| crystal | space group | theory | result |
|---|---|---|---|
| PbBiO2Br (lead bismuth oxybromide) | Cmcm | r2SCAN+rVV10 | total magnetic moment 0.00 μB/formula unit |
| Au2Hf4PtSi | Amm2 | r²SCAN | net magnetic moment 0.00 μB per formula unit |